{"compound": "keutschite (AgCu₂AsS₄)", "method": "r2SCAN + SOC", "remark": "The undoped crystal's own electrons and holes change the coefficient by 10 μV/K or more up to 10¹⁹ per cm³ at 600 K and up to 10²⁰ at 900 K, and the second set's often at heavier doping and lower temperature too. Those values hang on the gap, and on giving electrons and holes the same relaxation time. r2SCAN usually makes a gap too narrow. HSE06 gives these bands a gap of 1.21 eV", "S (undoped, 300 K) [uV/K]": -391, "S (undoped, 600 K) [uV/K]": -105, "S (undoped, 900 K) [uV/K]": -17}
{"compound": "BaIr4S8", "space_group": "C2/m", "method": "r2SCAN + SOC", "remark": "The undoped crystal's own electrons and holes change the coefficient by 10 μV/K or more up to 10¹⁹ per cm³ at 900 K, and the second set's often at heavier doping and lower temperature too. Those values hang on the gap, and on giving electrons and holes the same relaxation time. r2SCAN usually makes a gap too narrow. HSE06 gives these bands a gap of 1.61 eV", "S (undoped, 600 K) [uV/K]": -199, "S (undoped, 900 K) [uV/K]": -79}
{"compound": "NaSb", "space_group": "No. 14", "method": "HSE06 + SOC", "Seebeck coefficient along the maximum-conductivity direction at zero doping and T = 600 K [uV/K]": -443, "Seebeck coefficient along the maximum-conductivity direction at zero doping and T = 900 K [uV/K]": -267, "intrinsic thermopower along the second most conductive direction at 600 K [uV/K]": -308, "intrinsic thermopower along the second most conductive direction at 900 K [uV/K]": -279, "zero-doping Seebeck coefficient at 600 K in the third most conductive principal direction [uV/K]": -165, "zero-doping Seebeck coefficient at 900 K in the third most conductive principal direction [uV/K]": -107}
{"compound": "Ba₃SnP₃", "space_group": "No. 14", "method": "r2SCAN + SOC", "remark": "The undoped crystal's own electrons and holes change the coefficient by 10 μV/K or more up to 10¹⁸ per cm³ at 900 K, and the second set's often at heavier doping and lower temperature too. Those values hang on the gap, and on giving electrons and holes the same relaxation time. r2SCAN usually makes a gap too narrow. HSE06 gives these bands a gap of 1.37 eV", "S (undoped, 600 K) [uV/K]": 298, "S (undoped, 900 K) [uV/K]": 241}
{"compound": "AlGeTe", "space_group": "No. 166", "method": "HSE06 + SOC", "S (undoped, 600 K) [uV/K]": -396, "S (undoped, 900 K) [uV/K]": -211}
{"compound": "YNbPt₂Sn₂", "space_group": "No. 31", "method": "r2SCAN + SOC", "remark": "The undoped crystal's own electrons and holes change the coefficient by 10 μV/K or more up to 10¹⁸ per cm³ at 600 K and up to 10¹⁹ at 900 K, and the second set's often at heavier doping and lower temperature too. Those values, of which some even have their sign reversed, hang on the gap, and on giving electrons and holes the same relaxation time. HSE06 gives these bands a gap of 0.93 eV", "intrinsic Seebeck coefficient along the a axis at 300 K [uV/K]": 282, "intrinsic Seebeck coefficient along the a axis at 600 K [uV/K]": 110, "intrinsic Seebeck coefficient along the a axis at 900 K [uV/K]": 55, "intrinsic Sbb(300 K) [uV/K]": -1005, "intrinsic Sbb(600 K) [uV/K]": -374, "intrinsic Sbb(900 K) [uV/K]": -119}
{"compound": "AgCu2VSe4", "space_group": "P-42m", "method": "r2SCAN + SOC", "remark": "The undoped crystal's own electrons and holes change the coefficient by 10 μV/K or more up to 10¹⁹ per cm³ at 900 K, and the second set's often at heavier doping and lower temperature too. Those values hang on the gap, and on giving electrons and holes the same relaxation time. r2SCAN usually makes a gap too narrow. HSE06 gives these bands a gap of 1.59 eV", "S (undoped, 600 K) [uV/K]": 546, "S (undoped, 900 K) [uV/K]": 411}
{"compound": "GeSiSe3", "space_group": "C2/m", "method": "r2SCAN + SOC", "remark": "The undoped crystal's own electrons and holes change the coefficient by 10 μV/K or more up to 10¹⁸ per cm³ at 900 K, and the second set's often at heavier doping and lower temperature too. Those values hang on the gap, and on giving electrons and holes the same relaxation time. r2SCAN usually makes a gap too narrow. HSE06 gives these bands a gap of 1.55 eV", "S (undoped, 600 K) [uV/K]": -401, "S (undoped, 900 K) [uV/K]": -286}